Calculated properties

zinc-blende AlP was studied in ensemble Monte Carlo (on r²SCAN's valleys corrected by HSE06), where its v_drift (electrons, F = 100 kV/cm) equals 1.50 10⁷ cm/s.